Simulation summary

formula & symmetry & system & theory & remark & result \\
\hline
Sr$_3$MnSi$_2$O$_8$(01-11) surface & P-3m1, no. 164 & outermost layer half a layer of Sr, subsurface O & r2SCAN+U & - & atom-projected moment m of the Mn atoms closest to the surface 4.08 μB \\
Y3Ni2Si2 & Immm & - & DFT-r2SCAN & - & resistivity–mean free path product along the worst axis 42.4 ×10⁻¹⁶ Ω m² \\
Nb$_{12}$WO$_{33}$ (niobium tungsten oxide) & C2, no. 5 & - & DFT-r2SCAN & - & C$_{44}$ 51.8 GPa; C$_{55}$ 84.8 GPa; C$_{66}$ 47.6 GPa; C$_{15}$ -46.1 GPa; C$_{25}$ -5.4 GPa; C$_{35}$ 50.6 GPa \\
MoNi$_3$ intermetallic & Pmmn, no. 59 & - & DFT-r2SCAN & - & modulus of rigidity (G) 98 GPa; Young's modulus 260 GPa \\
Ba12In3O4 & Im-3 & - & r2SCAN+rVV10 & - & E$_p$,mid/E$_p$,max of the three principal plasma energies 1; solar absorptance of a flat surface 58 %; T$_{vis}$ (daylight, 200 nm thick film) 0.00 %; plasmonic figure of merit −ε′/ε″ at 555 nm 0.00; power reflection coefficient at 555 nm 39 %; reflectance contrast between polarisations at 555 nm 0 points \\
MgZn$_7$O$_8$ (magnesium zinc oxide) & P3m1, no. 156 & (11-20) facet, outermost layer Zn$_4$O$_4$, subsurface MgZn$_3$O$_4$, from the bulk band edges & DFT-r2SCAN & - & VBM depth below vacuum 6.32 eV \\
GeP$_2$Se$_6$ & R3, no. 146 & - & r2SCAN+rVV10 & - & bulk modulus divided by modulus of rigidity 1.50; longitudinal sound velocity 3.14 km/s; transverse sound velocity 1.87 km/s; mean acoustic wave velocity 2.07 km/s; Debye temperature (Θ$_D$) 211 K; minimum phonon thermal conductivity 0.45 W/(m K) \\
Sc8As4Se3 & C2/m & (110) surface, ending in Sc (out of 4 Sc) over As2Se, 4 Sc and As2Se2 & DFT-r2SCAN & - & work function Φ 2.50 eV \\
spinel Y$_2$MgS$_4$ & - & $\mathrm{Ca_{Y}}$ defect, growth conditions giving the lowest defect formation energy & r2SCAN with HSE06 band edges & further charges may be stable & charge-state +1 formation energy (E$_F$ at the VB maximum) 1.79 eV; charge-state 0 formation energy (E$_F$ at the VB maximum) 1.61 eV; charge-state -1 formation energy (E$_F$ at the VB maximum) 2.11 eV \\
ScAl$_3$N$_4$ (scandium aluminum nitride) & Cm, no. 8 & - & r2SCAN shifted to the HSE06 gap & - & 589 nm refractive index for polarization 26° off the c-axis 2.17; refractive index along the b axis at 589 nm 2.19; refractive index at 589 nm in a direction 55° from the a axis 2.22 \\
BaAgAs (barium silver arsenide) & P6$_3$/mmc, no. 194 & $\mathrm{Ba_{i}}$ defect, growth conditions giving the lowest defect formation energy & r2SCAN+rVV10 with HSE06 band edges & - & defect formation energy at mid-gap 4.46 eV \\
Ti3Sn2S5Se5 & P3m1 & at 4 GPa & HSE06+D3(BJ) & - & mean atomic volume 19.4 Å³ per atom \\
CuZnSn intermetallic & F-43m, no. 216 & - & DFT-r2SCAN & - & C$_{abs}$/V of a small sphere in water (400–700 nm) 9.5 μm²/μm³; C$_{abs}$/V of a small sphere in water (700–1350 nm) 4.4 μm²/μm³ \\
Bi$_2$Ir$_2$O$_7$ (100) [Fd-3m]/Cr$_2$O$_3$ (01-12) [R-3c] interface & - & - & r2SCAN+rVV10 with HSE06 band edges & this method failed a lab check: a barrier's change between two metals on one substrate & n-type barrier height 2.26 eV; p-type barrier height 2.29 eV \\
CuTa$_2$O$_6$ (copper(II) tantalate) & P-1, no. 2 & - & DFT-r2SCAN & - & C$_{45}$ 14.6 GPa; C$_{46}$ 5.1 GPa; C$_{56}$ 13.6 GPa \\
ErHf2Ga4 & I4/mmm & - & MACE-MPA-0 (machine-learned potential) & - & mean atomic volume 19.3 Å³ per atom \\